DFT results

Compound  Symmetry  Method  Result
Al6BAs7  R3m  PET-OMat-S (machine-learned potential)  volume of the unit cell (hexagonal axes, 42 atoms) 934.0 Å³
Tl2GeS3  P-1  HSE  unit cell volume 352.4 Å³; number of formula units Z 2
La3GaN  Pm-3m  r²SCAN+rVV10  cell volume V 128.8 Å³; number of formula units Z 1
Y2ZrRh3  P-3m1  PET-OMat-S (machine-learned potential)  cell volume V (Z = 1) 116.5 Å³; volume per atom 19.41 Å³
Ti3S5Se  R3  r²SCAN+rVV10  conventional cell volume (hexagonal axes) 533.5 Å³; number of formula units Z 3
GeAs2S  Pmn21  r²SCAN+rVV10  volume of the unit cell 179.3 Å³; number of formula units Z 2; volume per atom 22.41 Å³
PdAu2In  Fm-3m  LAK  cell volume V (16 atoms) 305.3 Å³
Cs5Cr2Nb3S10  P-6m2  r²SCAN+rVV10  cell volume 446.8 Å³; number of formula units Z 1
VPt5Ni6  Immm  PET-OMat-S (machine-learned potential)  unit cell volume (24 atoms) 312.7 Å³
CuHg2InS4  I-42m  r²SCAN  unit cell volume 376.3 Å³; number of atoms in the cell 16; volume per atom 23.52 Å³
Mg5S2Se2Te  R3m  LDA  unit cell volume (hexagonal axes) 771.2 Å³; number of formula units Z 3
ScMgIn  P3m1  r²SCAN  unit-cell volume 132.8 Å³; number of formula units Z 2